[HSE06 + SOC] 2H-PbI2, free holes: thermoelectric power at room temperature and a carrier density of 1e+18 cm⁻³ = 460 μV/K, thermoelectric power at room temperature and a carrier density of 1e+19 cm⁻³ = 273 μV/K, thermoelectric power at room temperature and a carrier density of 1e+20 cm⁻³ = 154 μV/K, thermoelectric power at room temperature and a carrier density of 1e+21 cm⁻³ = 74 μV/K
[r2SCAN + SOC] CdZn4Se4S (Imm2), electrons: thermoelectric power at room temperature and a carrier density of 1e+18 cm⁻³ = -238 μV/K, thermoelectric power at room temperature and a carrier density of 1e+19 cm⁻³ = -85 μV/K, thermoelectric power at room temperature and a carrier density of 1e+20 cm⁻³ = -23 μV/K